Calculated properties

Within r²SCAN+rVV10 with HSE06 band edges, ZnAl2Se4(100)/rhombohedral MoS2(0001) is found to have a valence band lineup (ZnAl2Se4 measured from MoS2) of -1.65 eV and a conduction band lineup (ZnAl2Se4 measured from MoS2) of 0.17 eV.
Experiment gives MnF2 (P42/mnm) a density of 3.98 g/cm³ (given as specific gravity). fluorite-type manganese(II) fluoride was studied in r²SCAN+U, where its E above hull equals 27 meV per atom and its D_calc equals 4.46 g/cm3.